Computed values

PrMn4Al8 (I4/mmm) / DFT-r2SCAN / elastic constant C11: 227 GPa / elastic constant C12: 26.6 GPa / elastic constant C13: 33.2 GPa / elastic constant C33: 186 GPa / elastic constant C44: 71.2 GPa / elastic constant C66: 61.2 GPa
NiAs-type BaO (P63/mmc), (10-10) surface, 16.2 Å film / mBEEF (remark: doubtful: it includes the strain energy of another functional's geometry) / surface energy: 0.60 J/m2
Tc2AcNaO8 (I-4, tetragonal) / DFT-r2SCAN / magnetic moment: 0.00 μ_B/atom
Cu2SrGeS4 (P3121, trigonal) / DFT-HSE06 / theoretical bandgap energy: 2.49 eV; vs observed: Cu2SrGeS4 (trigonal): band gap = 2.8 eV
CaCm2S4 (I-42d) / DFT-r2SCAN / n-type DOS effective mass: 0.98 m_0 / N_C (300 K): 2.4e+19 cm^-3 / ΔE to next CB (same spin): 0.12 eV / m_h: 0.60 m_0 / hole density-of-states effective mass: 1.2 m_0 / hole effective density of states (Nv) at room temperature: 3.2e+19 cm^-3
In2Sr5As6 (Pbam, orthorhombic) / DFT-HSE06 / theoretical bandgap energy: 0.75 eV
CuBS2 (P21, monoclinic), (001) surface, terminated by CuS over B / DFT-r2SCAN / shift of the outer Cu atoms toward the vacuum, relative to the slab midplane: -0.31 angstrom / shift of the outer S atoms toward the vacuum, relative to the slab midplane: 0.11 angstrom
thallium tantalum selenide (I-43m, cubic), conduction electrons / HSE06 with spin–orbit coupling / S (300 K, doping 1e+18 cm⁻³): -521 μV/K / S (300 K, doping 1e+19 cm⁻³): -325 μV/K / S (300 K, doping 1e+20 cm⁻³): -148 μV/K / S (300 K, doping 1e+21 cm⁻³): -79 μV/K
MoLaN2 (Pnma, orthorhombic), non-spin-polarized / DFT-r2SCAN / formation enthalpy: -1.10 eV atom⁻¹
RbCuAl(PO4)2 (P21/c) / r²SCAN+U / nearest-neighbour bond length d(P–O): 1.52 angstrom / nearest-neighbour bond length d(Al–O): 1.79 angstrom / nearest-neighbour bond length d(Cu–O): 1.92 angstrom / nearest-neighbour bond length d(Rb–O): 2.96 angstrom
ordered Sr0.2Ca0.8O (C2/m, monoclinic) / DD-r²SCANH with spin-orbit coupling / offset of the lowest direct gap above the band gap computed with DD-r²SCANH: 0.32 eV
WTiTh2N6 (Fm-3m, cubic) / DFT-r2SCAN / magnetic moment: 0.00 μ_B/atom